DFT results

With HSE, we obtain for a neutral S vacancy (next to 4 Cd) in Cd2HgS3 (P3m1) (under -1% of biaxial strain in the (0001) plane ({111} on the underlying cubic axes), 24-atom cell) a calculated widest gap near the Fermi level of 1.367 eV and a calculated gap between filled and empty levels of 1.367 eV.
Calculations on Li$_4$MgSn$_2$S$_7$ (Cc) with r²SCAN yield a calculated least direct gap of 2.83 eV.